Simulation summary

With r²SCAN+rVV10, we obtain for Ce1 Cs3 Te6 U2 (C2/m) a volume of the unit cell (Z = 2) of 999.8 Å³ and a volume per atom of 41.66 Å³. Calculations on HfTa2C3 (Immm) with DFT (LDA) yield a volume of the unit cell of 133.9 Å³, a number of atoms in the cell of 12 and a volume per atom of 11.16 Å³. Calculations on Cu5 Mg1 S5 Se1 (P3m1) with SevenNet-l3i5 (machine-learned potential) yield a volume of the unit cell (Z = 1) of 225.7 Å³ and a volume per atom of 18.81 Å³. With vdW-DF, we obtain for Cd6 S1 Se1 Te4 (Cm) a volume of the unit cell of 857.2 Å³, a number of atoms in the cell of 24 and a volume per atom of 35.72 Å³. Calculations on Ag2 Ge1 S3 (P2_12_12_1) with r²SCAN+rVV10 yield a volume of the unit cell of 509.5 Å³, a number of atoms in the cell of 24 and a volume per atom of 21.23 Å³. Calculations on Mg1 O6 Si1 Sm2 (P2_1/c) with DFT (r2SCAN) yield a volume of the unit cell of 212.2 Å³, a number of atoms in the cell of 20 and a volume per atom of 10.61 Å³. With hybrid DFT (HSE06), we obtain for stolzite (lead tungstate) a volume of the unit cell (24 atoms) of 366.5 Å³. With PET-OMat-S (machine-learned potential), we obtain for Pb2AlNbO6 (Fm-3m) a volume of the unit cell of 499.7 Å³ and a number of atoms in the cell of 40. With DFT (r2SCAN), we obtain for As1 Ge1 La4 Se2 (Cmmm) a volume of the unit cell (16 atoms) of 470.3 Å³. Calculations on calcium fluoroberyllate (I4_1/a) with DFT (r2SCAN) yield a volume of the unit cell (24 atoms) of 259.3 Å³ and a volume per atom of 10.81 Å³. Calculations on K1 Li1 Sb1 Tl1 (R3m) with DFT (r2SCAN) yield a volume of the unit cell (hexagonal axes) of 389.3 Å³ and a number of formula units Z of 3. With DFT (r2SCAN), we obtain for Ge13 Si1 Sn2 (P3m1) a volume of the unit cell of 385.4 Å³ and a number of formula units Z of 1. Calculations on Ru2Ge3 (P-4c2) with r²SCAN+D3 yield a volume of the unit cell of 301.2 Å³ and a number of atoms in the cell of 20. Calculations on Au4 Hf1 (I4/m) with PET-OMAD-S (machine-learned potential) yield a volume of the unit cell of 173.1 Å³ and a number of atoms in the cell of 10. With r²SCAN+U, we obtain for CuMnCrO4 (P2/m) a volume of the unit cell of 84.00 Å³ and a number of atoms in the cell of 7. Calculations on Bi2 Ca1 O9 V2 (Aea2) with PBE+U yield a volume of the unit cell of 723.5 Å³, a number of formula units Z of 4 and a volume per atom of 12.92 Å³. Calculations on zinc orthotitanate (Imma) with DFT (PBE) yield a volume of the unit cell of 312.8 Å³ and a number of formula units Z of 4. With DFT (PBEsol), we obtain for Bi1 O6 Sb1 Sr2 (C2/m) a volume of the unit cell (20 atoms) of 293.7 Å³. Calculations on Hf1 Mg4 S8 Ti1 (P222_1) with DFT (PBEsol) yield a volume of the unit cell of 574.2 Å³, a number of formula units Z of 2 and a volume per atom of 20.51 Å³. Calculations on As6 Eu4 Rh7 (Im-3m) with PBE+U yield a volume of the unit cell (34 atoms) of 634.1 Å³. Calculations on LiGaO2 (P4mm) with optB86b-vdW+U yield a volume of the unit cell (Z = 1) of 52.42 Å³. Calculations on Br6 Fr2 W1 (Fm-3m) with r²SCAN+U+rVV10 yield a volume of the unit cell of 1260 Å³, a number of atoms in the cell of 36 and a volume per atom of 35.01 Å³. With MACE-MPA-0 (machine-learned potential), we obtain for Hf2ZrSiO8 (Cmmm) a volume of the unit cell (24 atoms) of 277.8 Å³. With DFT (LDA), we obtain for ZnGa2S4 (I-42m) a volume of the unit cell of 275.7 Å³ and a number of formula units Z of 2. With DFT (PBEsol), we obtain for lithium thiogallate (Amm2) a volume of the unit cell (Z = 8) of 639.2 Å³. Calculations on bütschliite K2CaC2O6 with MACE-MPA-0 (machine-learned potential) yield a volume of the unit cell (hexagonal axes, 33 atoms) of 483.4 Å³. Calculations on cubic Laves phase LaRh2 with DFT (PBE) yield a volume of the unit cell (Z = 8) of 457.6 Å³. Calculations on wolframite-type magnesium tungstate with DFT (PBEsol) yield a volume of the unit cell (Z = 2) of 131.4 Å³. With DFT (PBEsol), we obtain for Cu2 In1 O4 Sc1 (C2/m) a volume of the unit cell (16 atoms) of 211.1 Å³. With DFT (r2SCAN), we obtain for Mg2Rh4Si3 (Cmce) a volume of the unit cell of 526.3 Å³, a number of formula units Z of 4 and a volume per atom of 14.62 Å³. With DFT (PBEsol), we obtain for SnSi3O8 (C2) a volume of the unit cell of 375.1 Å³, a number of atoms in the cell of 24 and a volume per atom of 15.63 Å³. With DFT (r2SCAN), we obtain for Au1 In1 (P4/mmm) a volume of the unit cell of 41.18 Å³, a number of formula units Z of 1 and a volume per atom of 20.59 Å³.